Computed values

* Na2Al2OSe3 (C2): HISS compression modulus 37 GPa
* CdNiF6 (R-3): r2SCAN+U compression modulus 38 GPa